Calculated properties

Nb11Os (space group Immm) / WC / average DOS within approximately ±0.4 eV of the Fermi level 1.115 states/eV per atom
Ni2CoScB2 (space group Cccm, no. 66) / r²SCAN+rVV10 / average DOS within approximately ±0.4 eV of the Fermi level 0.405 states/eV per atom